Simulation summary

TaP [P-62m] | HSE06 | unit cell volume: 106.1 Å³ | number of atoms in the cell: 6 | volume per atom: 17.69 Å³
CoMn5 [P-62m] | PBEsol | volume of the conventional unit cell: 61.17 Å³ | number of atoms in the cell: 6